Simulation summary

| compound | symmetry | functional | result |
|---|---|---|---|
| monoclinic Ba2AgNi3F12 | C2/m | r2SCAN+U | electrons per atom (filled shells, Ag 4d) 9.3; band centre from the valence band top (filled shells, Ag 4d) -2.84 eV; electrons per atom (filled shells, Ba 5p) 5.9; band centre from the valence band top (filled shells, Ba 5p) -10.77 eV; electrons per atom (filled shells, Ni 3d) 8.1; band centre from the valence band top (filled shells, Ni 3d) -1.93 eV |
| tetragonal YMg8Zn4 | I4/mmm | DFT-r2SCAN | electrons per atom (filled shells, Y 4d) 3.0; band centre from the Fermi level (filled shells, Y 4d) -1.36 eV; electrons per atom (filled shells, Zn 3d) 10; band centre from the Fermi level (filled shells, Zn 3d) -7.59 eV |
| orthorhombic Ba2MnTe3 | Cmcm | r2SCAN+rVV10 | electrons per atom (filled shells, Ba 5p) 6.0; band centre from the valence band top (filled shells, Ba 5p) -12.79 eV; electrons per atom (filled shells, Mn 3d) 5.4; band centre from the valence band top (filled shells, Mn 3d) -2.77 eV; electrons per atom (filled shells, Te 5s) 1.9; band centre from the valence band top (filled shells, Te 5s) -9.81 eV |
| tetragonal BaAg2SbAs | P4/nmm | r2SCAN+rVV10 | electrons per atom (filled shells, Sb 5p) 4.3; band centre from the Fermi level (filled shells, Sb 5p) -2.36 eV; electrons per atom (filled shells, As 4s) 1.8; band centre from the Fermi level (filled shells, As 4s) -10.75 eV; electrons per atom (filled shells, As 4p) 4.0; band centre from the Fermi level (filled shells, As 4p) -2.85 eV |
| monoclinic LuMnF5 | C2/c | r2SCAN+U | electrons per atom (filled shells, Lu 5d) 1.0; band centre from the valence band top (filled shells, Lu 5d) -4.79 eV; electrons per atom (filled shells, Lu 4f) 14; band centre from the valence band top (filled shells, Lu 4f) -2.37 eV; electrons per atom (filled shells, Mn 3d) 5.1; band centre from the valence band top (filled shells, Mn 3d) -1.74 eV |
| monoclinic BiSnSe2I | P21/m | r2SCAN+rVV10 | electrons per atom (filled shells, Se 4p) 4.5; band centre from the valence band top (filled shells, Se 4p) -2.24 eV; electrons per atom (filled shells, I 5p) 5.3; band centre from the valence band top (filled shells, I 5p) -1.76 eV |
| orthorhombic LaMg4Rh | Pmma | DFT-r2SCAN | electrons per atom (filled shells, La 5d) 2.7; band centre from the Fermi level (filled shells, La 5d) -1.68 eV; electrons per atom (filled shells, La 4f) 0.2; band centre from the Fermi level (filled shells, La 4f) -1.70 eV; electrons per atom (filled shells, Rh 4d) 8.8; band centre from the Fermi level (filled shells, Rh 4d) -2.49 eV |
| monoclinic TlUF5 | P21/c | r2SCAN+U | electrons per atom (filled shells, U 5f) 2.6; band centre from the valence band top (filled shells, U 5f) -1.10 eV; electrons per atom (filled shells, F 2p) 5.5; band centre from the valence band top (filled shells, F 2p) -4.65 eV |
| orthorhombic Hf3IrN | Cmcm | DFT-r2SCAN | electrons per atom (filled shells, Hf 5d) 2.8; band centre from the Fermi level (filled shells, Hf 5d) -2.77 eV; electrons per atom (filled shells, Ir 5d) 7.9; band centre from the Fermi level (filled shells, Ir 5d) -3.44 eV; electrons per atom (filled shells, N 2p) 4.1; band centre from the Fermi level (filled shells, N 2p) -5.22 eV |
| MgRhAsO6 | P-31c | DFT-r2SCAN | electrons per atom (filled shells, O 2p) 4.9; band centre from the valence band top (filled shells, O 2p) -3.58 eV |
| trigonal PdPt3In2Te6 | P-3m1 | r2SCAN+rVV10 | electrons per atom (filled shells, Pd 4d) 9.1; band centre from the Fermi level (filled shells, Pd 4d) -3.70 eV; electrons per atom (filled shells, Pt 5d) 8.9; band centre from the Fermi level (filled shells, Pt 5d) -4.08 eV; electrons per atom (filled shells, In 5s) 1.5; band centre from the Fermi level (filled shells, In 5s) -5.09 eV |
| rhombohedral Rb2SiTe3O12 | R-3m | DFT-r2SCAN | electrons per atom (filled shells, Rb 4p) 6.0; band centre from the valence band top (filled shells, Rb 4p) -8.44 eV; electrons per atom (filled shells, Si 3p) 0.9; band centre from the valence band top (filled shells, Si 3p) -5.69 eV; electrons per atom (filled shells, Te 5s) 0.7; band centre from the valence band top (filled shells, Te 5s) -10.36 eV |
| monoclinic Sr2V3O8 | C2/m | r2SCAN+U | electrons per atom (filled shells, V 3d) 2.9; band centre from the valence band top (filled shells, V 3d) -3.45 eV; electrons per atom (filled shells, O 2p) 5.0; band centre from the valence band top (filled shells, O 2p) -3.52 eV |
| cubic chromium monogermanide | P213 | DFT-r2SCAN | electrons per atom (filled shells, Cr 3d) 5.1; band centre from the Fermi level (filled shells, Cr 3d) -2.25 eV; electrons per atom (filled shells, Ge 4s) 1.4; band centre from the Fermi level (filled shells, Ge 4s) -8.99 eV; electrons per atom (filled shells, Ge 4p) 2.8; band centre from the Fermi level (filled shells, Ge 4p) -3.91 eV |
| triclinic C16H12CdN10S2 | P-1 | r2SCAN+rVV10 | electrons per atom (filled shells, H 1s) 0.7; band centre from the valence band top (filled shells, H 1s) -6.51 eV; electrons per atom (filled shells, S 3p) 4.4; band centre from the valence band top (filled shells, S 3p) -1.74 eV |
| tetragonal ordered LaIr2Sn0.5Ge1.5 | P-4m2 | DFT-r2SCAN | electrons per atom (filled shells, Ge 4p) 2.8; band centre from the Fermi level (filled shells, Ge 4p) -3.94 eV |
| cubic Ag3Zn4F12 | Im-3 | DFT-r2SCAN | electrons per atom (filled shells, Ag 4d) 9.6; band centre from the Fermi level (filled shells, Ag 4d) -1.66 eV; electrons per atom (filled shells, Zn 3d) 10; band centre from the Fermi level (filled shells, Zn 3d) -4.16 eV; electrons per atom (filled shells, F 2p) 5.7; band centre from the Fermi level (filled shells, F 2p) -4.00 eV |
| orthorhombic Y3RhPt2ZnSn2 | Amm2 | DFT-r2SCAN | electrons per atom (filled shells, Y 4d) 2.1; band centre from the Fermi level (filled shells, Y 4d) -2.61 eV; electrons per atom (filled shells, Rh 4d) 8.5; band centre from the Fermi level (filled shells, Rh 4d) -2.41 eV; electrons per atom (filled shells, Pt 5d) 9.0; band centre from the Fermi level (filled shells, Pt 5d) -3.49 eV |
| orthorhombic CaCrH5 | Pnma | DFT-r2SCAN | electrons per atom (filled shells, Cr 3d) 5.0; band centre from the valence band top (filled shells, Cr 3d) -3.11 eV; electrons per atom (filled shells, H 1s) 1.4; band centre from the valence band top (filled shells, H 1s) -4.86 eV |
| Ca3Pt2Sn4 | C2/m | DFT-r2SCAN | electrons per atom (filled shells, Pt 5d) 9.2; band centre from the Fermi level (filled shells, Pt 5d) -3.36 eV; electrons per atom (filled shells, Sn 5s) 1.6; band centre from the Fermi level (filled shells, Sn 5s) -7.55 eV; electrons per atom (filled shells, Sn 5p) 3.2; band centre from the Fermi level (filled shells, Sn 5p) -2.75 eV |
| monoclinic Sc6Ge2BiTe3 | C2/m | DFT-r2SCAN | electrons per atom (filled shells, Sc 3d) 1.8; band centre from the Fermi level (filled shells, Sc 3d) -2.48 eV; electrons per atom (filled shells, Ge 4s) 1.5; band centre from the Fermi level (filled shells, Ge 4s) -8.52 eV; electrons per atom (filled shells, Ge 4p) 3.5; band centre from the Fermi level (filled shells, Ge 4p) -2.07 eV |
| monoclinic Sr2SnO2Se2 | C2/m | DFT-r2SCAN | electrons per atom (filled shells, Sn 5s) 0.9; band centre from the valence band top (filled shells, Sn 5s) -6.62 eV; electrons per atom (filled shells, Sn 5p) 1.5; band centre from the valence band top (filled shells, Sn 5p) -4.37 eV; electrons per atom (filled shells, O 2p) 5.2; band centre from the valence band top (filled shells, O 2p) -2.25 eV |
| orthorhombic IrIn3 | Pnma | DFT-r2SCAN | electrons per atom (filled shells, Ir 5d) 8.1; band centre from the Fermi level (filled shells, Ir 5d) -2.82 eV; electrons per atom (filled shells, In 5s) 1.1; band centre from the Fermi level (filled shells, In 5s) -5.90 eV; electrons per atom (filled shells, In 5p) 1.9; band centre from the Fermi level (filled shells, In 5p) -3.89 eV |
| orthorhombic SrAg | Pnma | DFT-r2SCAN | electrons per atom (filled shells, Ag 4d) 9.9; band centre from the Fermi level (filled shells, Ag 4d) -5.02 eV |